Computed values

compound & symmetry & functional & conduction-band Fröhlich electron–phonon coupling constant & e⁻ polaron binding energy [meV] & electron-polaron mass m$_{pol}$ [m0] & Frohlich coupling strength for holes & binding energy of the hole polaron [meV] & hole polaron effective mass [m0] \\
\hline
beta-Na2S2 & P63/mmc & r2SCAN & 2.03 & 60 & 0.79 & 3.84 & 117 & 8.5 \\